DFT results

Formula, Symmetry, Functional, Result
Ni3Pt4B2, C2/m, DFT (r2SCAN), unit-cell volume (Z = 2) 213.5 Å³
Fr3Mg2F7, #139, DFT (r2SCAN), unit cell volume (24 atoms) 428.4 Å³